First-principles data

According to DFT-r2SCAN, Co2UN2 (space group P-3m1) (remark: the magnetic order is undecided) has a magnetic moment per atom of 0.4 μB/atom.
At the r2SCAN+rVV10 level, RbAmS4 (space group P4/nbm, #125) shows a magnetic moment per atom of 1.0 μB/atom.
At the DFT-r2SCAN level, Mn4FeRu3Ni4Ga4 (space group P-43m, #215) (+1.5% [111] uniaxial strain, lateral dimensions fixed) (remark: doubtful) shows a magnetic moment per atom of 1.0 μB/atom.
According to DFT-r2SCAN, Pd6Au3Ga (space group P21/m) has a magnetic moment per atom of 0.0 μB/atom.
According to DFT-r2SCAN, V6WRu5 (space group Cmmm, #65) has a magnetic moment per atom of 0.2 μB/atom.
According to DFT-r2SCAN, lanthanum oxide iodide (LaOI) (space group P4/nmm, #129) has a magnetic moment per atom of 0.0 μB/atom.
According to DFT-r2SCAN, NaLiTcO4 (space group Cmcm) has a magnetic moment per atom of 0.0 μB/atom.
According to optB86b-vdW, Ba4BiSbTe (space group I212121) has a magnetic moment per atom of 0.0 μB/atom.
According to r2SCAN+rVV10, ordered CdTe0.5Se0.5 (space group P-4m2, #115) has a magnetic moment per atom of 0.0 μB/atom.
According to r2SCAN+rVV10, AuSb4P5 (space group P-3m1) has a magnetic moment per atom of 0.0 μB/atom.
At the r2SCAN+U level, CrTiVO6 (space group Pc) shows a magnetic moment per atom of 0.0 μB/atom.
At the r2SCAN+U level, calcium neptunate (CaNpO4) (space group C2/m, #12) shows a magnetic moment per atom of 0.2 μB/atom.